Computed values

When Ga$_{4}$N$_{3}$P (space group P3m1, No. 156) is calculated with r2SCAN+rVV10 (remark: doubtful: the cell may not be fully relaxed), the cell volume V (Z = 2) is 301.4 Å³ and the volume per atom is 18.84 Å³. When Zn$_{5}$S$_{3}$Te$_{2}$ (space group C2, No. 5) is calculated with PET-OMat-S+D3(BJ) (machine-learned potential), the volume of the conventional unit cell is 452.0 Å³ and the number of formula units Z is 2. We ran DFT-r2SCAN on rhombohedral LaGaO$_{3}$ (space group R-3c, No. 167) and found that its conventional cell volume (hexagonal axes) is 353.7 Å³ and its number of atoms in the cell is 30. We ran DFT-PBEsol on L21 GdCu$_{2}$In and found that its volume of the conventional unit cell (Z = 4) is 283.8 Å³.